DFT results

Within r2SCAN+rVV10 with HSE06 band edges, the 2D heterostructure HgI₂/Sb₂Te₂Se (remark: this method failed a lab check: barrier for holes) is found to have a band offset VBM(Sb₂Te₂Se) − VBM(HgI₂) of 1.195 eV.
orthorhombic YMnO₃ [Pnma] was studied in r2SCAN+U, where its F_vib(50 K) equals 64 meV per atom, its F_vib(100 K) equals 62 meV per atom, its F_vib(200 K) equals 54 meV per atom, its F_vib(298 K) equals 39 meV per atom, its F_vib(600 K) equals -46 meV per atom and its F_vib(1000 K) equals -214 meV per atom.
Within HSE06 + SOC, BaGaGeH [P3m1] is found to have a Seebeck coefficient at zero doping and T = 600 K of -288 μV/K and a Seebeck coefficient at zero doping and T = 900 K of -230 μV/K.
Within r2SCAN, the (11-22) surface of TbHTe [P-6m2] (remark: 4f levels left out) is found to have a valence band maximum below the vacuum level of 4.63 eV.
Within r2SCAN+rVV10, the cesium praseodymium sulfide CsPrS₂ [R3̄m] (remark: 4f levels left out) is found to have a pressure coefficient of the band gap dE_g/dP of -39.9 meV/GPa, a computed hydrostatic deformation potential of the gap (dE_g/dlnV) of 1.72 eV, a computed derivative of the smallest direct gap with respect to ln V of 1.87 eV and a bulk modulus (K) of 43.2 GPa.
crystalline Zr₃TaC₄ on top of a-ZrO₂, with 7 O/nm² at the interface was studied in r2SCAN (remark: a learned potential made the glass; this method failed its lab check), where its eWF equals 3.583 eV.
Within r2SCAN, ThAu intermetallic [Cmcm] is found to have an avg. Bader charge (Th) of 1.61 e and an avg. Bader charge (Au) of -1.61 e.
the thallium palladium selenide TlPdSe [C2/m] was studied in r2SCAN+rVV10, where its maximum ρλ over the transport axes equals 274 ×10⁻¹⁶ Ω m².
LaGa₂Bi intermetallic [P4/mmm] was studied in r2SCAN+rVV10, where its formation enthalpy equals -0.54 eV/atom.
BaZn₂(SeO₃)₂Cl₂ [R3̄m] was studied in r2SCAN, where its avg. Bader charge (Ba) equals 1.73 e, its avg. Bader charge (Zn) equals 1.31 e, its avg. Bader charge (Se) equals 2.05 e, its avg. Bader charge (Cl) equals -0.69 e and its avg. Bader charge (O) equals -1.18 e.
Within r2SCAN+rVV10, a Pt (111)/SrHg (111) junction is found to have a work of interfacial separation of 2.83 J m⁻², a shortest distance across the interface of 2.77 angstrom and a Φ(Pt) − Φ(SrHg) of 2.80 eV.
Within r2SCAN + SOC, K2CaSnS4 [I-42m] is found to have a valence-band spin splitting of 0.00 meV, a valence-band spin-splitting coefficient α of 0.05 eV Å and a conduction-band spin splitting of 0.00 meV.
Within r2SCAN, MgNi₂Pt₉ intermetallic [P4/mmm] is found to have a principal component of the electric field gradient at the magnesium site of 0.02 ×10²¹ V/m².
Within r2SCAN, ordered Ta₂.₅Nb₀.₅C₂ [C2/m] is found to have an unscreened intraband plasma energy of 3.38 eV, a lowest unscreened intraband plasma energy over electric-field directions of 2.52 eV, a lowest-energy plasmon of 23.12 eV, a solar absorptivity of the opaque material of 45 %, a T_vis of a 10 nm film of 21 % and a hyperbolic window width of 0.00 eV.
Within LDA, the (331) surface plane of ErHg₂In intermetallic [Fm3̄m] is found to have a vacuum work function of 4.44 eV.
Within r2SCAN, Sr2In5Sn [I4mm] is found to have an interband imaginary permittivity ε″ at 0.5 eV of 23, an interband imaginary permittivity ε″ at 0.75 eV of 25, an interband imaginary permittivity ε″ at 1 eV of 43, an interband imaginary permittivity ε″ at 1.25 eV of 58, an interband imaginary permittivity ε″ at 1.5 eV of 35 and an interband imaginary permittivity ε″ at 2 eV of 20.
the potassium lithium zirconium telluride K₂Li₂ZrTe₄ [C222] was studied in PET-OMat-S+D3(BJ) (machine-learned potential), where its frequency of the lowest Γ-point optical mode (negative values denote imaginary frequencies) equals 31.15 1/cm.
Within GFN1-xTB (tight binding), In₂Ga₄PAs₅ [Pmm2] (uniaxial [001] strain of -1.2%) is found to have a strain energy of 0.515 meV per atom and a stress along the uniaxial loading direction (positive for tension) of -0.587 GPa.
Within r2SCAN+U, Li₂RaMnV₂O₈ [P3̄] is found to have a magnitude of e²qQ/h at the V site of 2.23 MHz and a maximum vanadium nuclear quadrupole resonance (NQR) frequency of 0.477 MHz.
the yttrium silver aluminum germanide YAgAl₄Ge₂ [R3̄m] was studied in r2SCAN, where its unscreened intraband plasma energy equals 3.98 eV, its lowest unscreened intraband plasma energy over electric-field directions equals 2.01 eV, its lowest-energy plasmon equals 15.07 eV, its solar absorptivity of the opaque material equals 49 %, its T_vis of a 10 nm film equals 17 % and its hyperbolic window width equals 0.23 eV.
C₇H₁₅BrN₂O [P2₁] was studied in r2SCAN+rVV10, where its energy separation ΔE to the next valence band equals 0.00 eV.
Within r2SCAN+U shifted to the HSE06 gap, the lithium manganese bromide Li₂MnBr₄ [Cmmm] is found to have a direct absorption onset at α = 1 μm⁻¹ of 5.32 eV, a computed absorption edge offset above E_g of 0.79 eV, a direct absorption onset at α = 10 μm⁻¹ of 5.93 eV, a 589 nm absorption coefficient due to k-conserving transitions of 0.00 per μm and a limiting efficiency of a 0.5-micrometre-thick solar cell based on the direct absorption spectrum of 0.0 %.
Ta₀.₆Nb₀.₃Y₀.₁O₂.₄ glass was studied in r2SCAN (remark: a learned potential made the glass), where its static relative permittivity equals 18.4.
the copper silicide Cu₅Si [P4/mmm] was studied in r2SCAN, where its unscreened intraband plasma energy equals 7.26 eV, its lowest unscreened intraband plasma energy over electric-field directions equals 6.37 eV, its lowest-energy plasmon equals 13.56 eV, its LSPR quality factor −ε′/ε″ (λ = 633 nm) equals 0.76, its solar absorptivity of the opaque material equals 25 % and its T_vis of a 10 nm film equals 24 %.
InMoS2 [P63/mmc] was studied in r2SCAN+rVV10, where its unscreened intraband plasma energy equals 5.60 eV, its lowest unscreened intraband plasma energy over electric-field directions equals 3.83 eV, its lowest-energy plasmon equals 9.23 eV, its solar absorptivity of the opaque material equals 50 %, its T_vis of a 10 nm film equals 44 % and its hyperbolic window width equals 0.00 eV.
Within r2SCAN, TaRh3 [P63/mmc] is found to have an elastic tensor component C33 of 536.0 GPa, an elastic tensor component C44 of 121.2 GPa, a Poisson's ratio (Voigt–Reuss–Hill average) of 0.286, a longitudinal sound speed in the polycrystalline material of 5.810 km/s, an isotropic aggregate V_S of 3.182 km/s and a Debye temperature derived from elastic moduli of 433.9 K.
Within r2SCAN, the calcium gold gallium oxide CaAuGaO₄ [P2₁/c] is found to have a computed smallest direct band-gap energy E_g,dir of 1.82 eV.
NaPrO2 [I41/amd] was studied in HSE06 (remark: 4f levels left out), where its computed VBM–CBM gap equals 4.74 eV.
Within r2SCAN, ZrGaGe [Cmcm] is found to have a principal component of the electric field gradient at the zirconium site of -0.84 ×10²¹ V/m², an EFG asymmetry parameter η at the Zr site of 0.79, a magnitude of e²qQ/h at the Zr site of 3.58 MHz, a maximum zirconium nuclear quadrupole resonance (NQR) frequency of 0.981 MHz, a principal component of the electric field gradient at the gallium site of -2.98 ×10²¹ V/m² and an EFG asymmetry parameter η at the Ga site of 0.35.
The (101) surface plane of potassium rhodium phosphide KRh₂P₂ [I4/mmm] (a half layer of K termination above Rh) was studied in r2SCAN, where its vacuum work function equals 3.27 eV.
Within r2SCAN, the lanthanum aluminum oxide La₃AlO₅ [P4/mmm] is found to have a crystallographic density D_x of 7.00 g/cc, an energy above the convex hull of competing phases of 120 meV per atom, a cohesion energy of 6.60 eV/atom and a N(E_F) of 0.36 per eV per atom.
Within r2SCAN+rVV10, the potassium bismuth sulfide KBiS₂ [R3̄m] is found to have an electron effective mass for density of states calculations of 0.44 m₀, an effective density of states for electrons at T = 300 K of 7.4e+18 cm⁻³, an energy separation between the two lowest conduction bands of 1.32 eV, an effective hole mass of 1.7 m₀, a valence-band density-of-states effective mass of 13 m₀ and a valence band effective density of states N_v at 300 K of 1.2e+21 cm⁻³.